According to DD-RSH-CAM, P on Si's site in monoclinic Cu2SiS3 (space group Cc) has a donor level (+/0) above Ev of 1.01 eV, a donor level (+/0) below Ec of 1.94 eV, an acceptor level (0/−) above Ev of 1.34 eV and an acceptor level (0/−) below Ec of 1.61 eV. According to hybrid DFT (HSE06), a H_i center in Sc2ZnS4 (space group Fd-3m, no. 227) has a donor level (+/0) above Ev of 1.55 eV and a donor level (+/0) below Ec of 0.02 eV. According to hybrid DFT (HSE06), an Er_Ba center in NbAlBaO5 (space group C2/c, no. 15) (remark: further charges may be stable; 4f levels left out) has a donor level (+/0) above Ev of 3.99 eV and a donor level (+/0) below Ec of 0.49 eV. At the r²SCAN with HSE06 band edges level, a W_i center in WSr3N4 (space group Pmn21, no. 31) (remark: further charges may be stable) shows a transition level (4+/2+) above Ev of 0.84 eV, a transition level (4+/2+) below Ec of 2.29 eV, a double donor level (2+/+) above Ev of 1.85 eV, a double donor level (2+/+) below Ec of 1.28 eV, a donor level (+/0) above Ev of 2.38 eV and a donor level (+/0) below Ec of 0.75 eV.